PrInN₂ (Pna2₁) by PBEsol (remark: 4f moments left out) -> magnetic moment 0.00 μB/formula unit
Cu(IO₃)₂ (P2₁) by r2SCAN+U -> M_tot 0.00 μB per formula unit
BiInS₂ (P2₁/m) by HSE06 -> magnetic moment 0.00 μB/formula unit
CdNi₄Mn₇F₂₄ (Cmm2) by r2SCAN+U -> net moment m per formula unit 0.00 μ_B